Computed values

[DFT (r2SCAN)] ScZrNi4In2 (space group P-6m2): reflectance (450 nm) = 47 %, reflectance (550 nm) = 42 %, reflectance (633 nm) = 40 %, reflectance (650 nm) = 43 %
[DFT (r2SCAN)] intermetallic Mg₂Ag₃Au₄ (space group C2/m): reflectance (450 nm) = 66 %, reflectance (550 nm) = 78 %, reflectance (633 nm) = 86 %, reflectance (650 nm) = 87 %